Simulation summary

Sn$_6$SiGe$_5$ (space group Cm, No. 8) was studied in hybrid DFT (HSE06), where its unit cell volume (Z = 2) equals 680.3 Å³ and its volume per atom equals 28.35 Å³. Within vdW-DF-cx, SnSe (space group P4/nmm, No. 129) is found to have a volume of the conventional unit cell of 106.8 Å³, a number of formula units Z of 2 and a volume per atom of 26.70 Å³.